Q: What does r²SCAN give for Sc5Pd4Al(110) surface (P4/mmm) (9.3 Å film)?
A: The surface energy is 1.29 J/m2.

Task: estimate the r²SCAN result for CaSc5In3 (P63/mcm).
Answer: quadrupole coupling size (In) 81.8 MHz and highest NQR line (In) 12.5 MHz

Q: What does r²SCAN give for La2Rh4Sn3Sb (P-4m2)?
A: The volume is 21.9 Å³/atom.

Q: What does r²SCAN give for V14CrIr (Cmmm)?
A: The states at Fermi level with spin-orbit coupling is 1.17 per eV per atom and the cohesive energy with spin-orbit coupling is 4.81 eV/atom.

Q: What does r²SCAN give for Mg3Ag4Ge (I4/mmm)?
A: The field gradient Vzz (Ag) is 1.62 ×10²¹ V/m², the field gradient's asymmetry (Ag) is 0.54, the field gradient Vzz (Ge) is 6.15 ×10²¹ V/m², the field gradient's asymmetry (Ge) is 0.00, the quadrupole coupling size (Ge) is 29.2 MHz and the highest NQR line (Ge) is 4.86 MHz.

Q: What does r²SCAN give for Ba2Zn2Ge (C2/c) (on the lattice of Ba2Zn2Sn)?
A: The mean distance to the nearest neighbour is 2.965 Å.

Task: estimate the r2SCAN+rVV10 result for AlV4Te8 (F-43m).
Answer: energy above hull 19 meV/atom, cohesive energy 3.89 eV/atom, density 6.08 g/cm³ and formation energy with spin-orbit coupling -0.537 eV/atom

Task: estimate the r²SCAN result for Co3InSnS2 (R-3m).
Answer: bulk modulus 114 GPa